Simulation summary

Crystal  Space group  System  Theory  Remark  Result
Ac₂PaPuN₆  P2₁/c, monoclinic  -  r2SCAN meta-GGA  -  formation energy relative to the convex hull 0.0 meV atom⁻¹; atomization energy per atom 6.00 eV atom⁻¹; crystal density 10.63 g cm⁻³; formation energy with SOC -1.525 eV atom⁻¹
BeHg₃TeS₃  R3m, rhombohedral  -0.8% uniaxial strain along [1-100]  DD-r²SCANH  -  calculated band gap Eg 1.27 eV
Rb₂LaZn₃F₁₂  R-3m, rhombohedral  -  r2SCAN meta-GGA  -  site-resolved magnetic moment (Zn) 0.12 Bohr magnetons
TaPt₅(010) slab  Cmmm, orthorhombic  17.7 Å film  r2SCAN meta-GGA  -  WF 4.91 eV
Nb₅Mo  P4/mmm, tetragonal  -  r²SCAN+rVV10  -  net spin moment 0.00 Bohr magnetons per atom
C₁₂H₇NO₃  P-1, triclinic  -  r²SCAN+rVV10 shifted to the HSE06 gap  -  RI at 589 nm (vibration direction 13° from b) 1.54; index of refraction at 27° to the a-axis for a wavelength of 589 nm 2.09; n (λ = 589 nm, E at 29° to c) 2.63
KMgCl₂F  P4/mmm, tetragonal  -  r2SCAN meta-GGA  -  formation energy relative to the convex hull 47 meV atom⁻¹; atomization energy per atom 3.87 eV atom⁻¹; crystal density 2.52 g cm⁻³
Li3TbBi2  P-3m1  -  r²SCAN + spin-orbit coupling  The undoped crystal's own electrons and holes change the coefficient by 10 μV/K or more up to 10²⁰ per cm³ at 300 K, up to 10²⁰ at 600 K and up to 10²⁰ at 900 K, and the second set's often at heavier doping and lower temperature too. Those values, of which some even have their sign reversed, hang on the overlap, and on giving electrons and holes the same relaxation time. r2SCAN can close a real gap. In the DFT code and without spin-orbit coupling, HSE06 gives these bands a gap of 0.02 eV  relaxation-time-normalized electrical conductivity of the undoped crystal parallel to the a axis at room temperature 30 ×10¹⁸ per Ω m s; relaxation-time-normalized electrical conductivity of the undoped crystal parallel to the a axis at 600 K 33 ×10¹⁸ per Ω m s; relaxation-time-normalized electrical conductivity of the undoped crystal parallel to the a axis at 900 K 39 ×10¹⁸ per Ω m s; intrinsic c-axis conductivity per unit relaxation time (σc/τ) at room temperature 32 ×10¹⁸ per Ω m s; intrinsic c-axis conductivity per unit relaxation time (σc/τ) at T = 600 K 33 ×10¹⁸ per Ω m s; intrinsic c-axis conductivity per unit relaxation time (σc/τ) at T = 900 K 35 ×10¹⁸ per Ω m s
CaP₂O₆  Cc, monoclinic  C incorporated on the O sublattice (C_O), site 4a at 0.11 0.1 0.54  r²SCAN with HSE06 band edges  -  free-to-bound emission linewidth at room temperature (hole capture in charge state -1) 0.93 eV
TaV₅C₃  R3, rhombohedral  -  r2SCAN meta-GGA  -  enthalpy of formation -0.59 eV atom⁻¹
Ni₂InAuSn₂  P-4m2, tetragonal  -  SevenNet-l3i5 (machine-learned potential)  -  min. optical phonon freq. at Γ (imag. as negative) 55.81 cm⁻¹
Na₇Fe₉O₁₈  P-1, triclinic  -  r²SCAN+U+rVV10  -  largest atomic magnetic moment 4.01 Bohr magnetons; magnetization 0.00 T; energy change from FM to the most stable non-FM ordering -29 meV per magnetic atom
Ge₆SSe₃Te₂  P3m1, trigonal  +3% biaxial strain in the (0001) plane  DFT (PBEsol)  -  cell volume per atom 23.3 Å^3/atom
Ca₂Ni₂Ga₃  C2/m, monoclinic  -  r2SCAN meta-GGA  -  reflectance at a wavelength of 450 nm 49 %; reflectance at a wavelength of 550 nm 52 %; reflectance at a wavelength of 633 nm 51 %; reflectance at a wavelength of 650 nm 51 %
hexagonal delafossite YCuO₂  -  neutral O-site vacancy (V_O), O-rich  r2SCAN meta-GGA  -  formation energy of the unrelaxed defect 6.02 eV; change in total magnetic moment 0.0 Bohr magnetons
InSb₂S₄Cl  C2/m, monoclinic  at 300 K  r²SCAN+rVV10  -  frequency below which phonons contribute 50% of κL in 100 nm grains 43 cm⁻¹; frequency below which phonons contribute 90% of κL in 100 nm grains 127 cm⁻¹
RhCuAl₆  Cmmm, orthorhombic  -  DFT-LDA  -  DOS within ~0.2 eV of EF 0.384 states/eV per atom
Ru2NbSn  I4/mmm  -  r2SCAN meta-GGA  -  largest on-site spin moment (sphere-integrated) 0.55 Bohr magnetons
Th₂Ni₇  R-3m, rhombohedral  -  r2SCAN meta-GGA  -  cell volume per atom 14.4 Å^3/atom
Zr₂CoNi  Fm-3m, cubic  -  r2SCAN meta-GGA  -  crystal density 7.58 g cm⁻³; decomposition energy ΔEd (compound minus competing phases) 85 meV atom⁻¹; atomization energy per atom 5.49 eV atom⁻¹; DOS at EF 0.79 per eV per atom
a-Au₁₃Ni₁₂Si₁₀Zr₆₅  -  -  r2SCAN meta-GGA  a learned potential made the glass; this method failed its lab check  κ_tot at 600 K 8.82 W m⁻¹ K⁻¹
W₂NiAl₃  R-3m, rhombohedral  -1.5% uniaxial strain along [0001]  DFT (PBEsol)  -  min. optical phonon freq. at Γ (imag. as negative) 118.1 cm⁻¹
Ti₄FeCo  P4/mmm, tetragonal  -  r2SCAN meta-GGA  -  unscreened Drude plasma energy 3.90 eV; smallest principal Drude plasma energy ħω_p 3.35 eV; energy of the lowest-lying plasmon 10.02 eV; fraction of incident sunlight absorbed by an opaque specimen 42 %; luminous transmittance T_lum for a 10 nm thin film 18 %; energy width ΔE of the hyperbolic window 0.00 eV
GeSb₃Se₆  R3, rhombohedral  -  r²SCAN+rVV10  -  average net Bader charge per Ge atom 0.78 e; average net Bader charge per Sb atom 1.00 e; average net Bader charge per Se atom -0.63 e